Simulation summary

Rb$_3$NiO$_2$, (100) slab, roughly 9 Å in thickness, outermost Rb sites occupied by K / HSE06 / net magnetic moment μ: 0.17 μB/atom
monoclinic Ti$_2$SnO$_6$ [C2/m] / HSE06 / net magnetic moment μ: 0.00 μB/atom
orthorhombic CuCdSnO$_4$ [Imma] / r²SCAN+U / net magnetic moment μ: 0.00 μB/atom
monoclinic Co$_2$Pt$_3$Ni$_4$ [C2/m] / r²SCAN+rVV10 / net magnetic moment μ: 0.92 μB/atom
IrPt4Ni5 [P4/mmm], (110) surface, 7.6 Å film / PBEsol / net magnetic moment μ: 0.31 μB/atom
rhombohedral Bi$_2$MnTiO$_6$ [R3] / r²SCAN+U / net magnetic moment μ: 0.00 μB/atom
tetragonal Ni$_5$AuIn$_2$ [I4/mmm] / HISS / net magnetic moment μ: 0.57 μB/atom
cubic Ba$_2$CaRuO$_6$ [Fm$\bar{3}$m] / r2SCAN / net magnetic moment μ: 0.20 μB/atom
Li2PbPuBr8 [P-1] / r²SCAN+rVV10 / net magnetic moment μ: 0.33 μB/atom
orthorhombic MgCoSb$_6$ [Pmmm] / r²SCAN+rVV10 / net magnetic moment μ: 0.00 μB/atom
cubic Cs$_4$CdTe$_3$ [P2$_1$3] / r²SCAN+rVV10 / net magnetic moment μ: 0.00 μB/atom
rhombohedral C$_6$H$_{18}$Cr$_2$N$_{12}$ [R$\bar{3}$], +0.8% axial strain in the [1$\bar{1}$00] direction / rVV10 / net magnetic moment μ: 0.16 μB/atom
tetragonal Ti$_2$CoPt$_9$ [P4/mmm] / r2SCAN / net magnetic moment μ: 0.00 μB/atom
hexagonal Y$_5$Pb$_3$ [P6$_3$/mcm] / r²SCANh / net magnetic moment μ: 0.00 μB/atom
rhombohedral Rb$_2$RuTe$_3$O$_{12}$ [R$\bar{3}$m] / r2SCAN / net magnetic moment μ: 0.00 μB/atom
trigonal AcAlIO$_6$ [P312] / r2SCAN / net magnetic moment μ: 0.11 μB/atom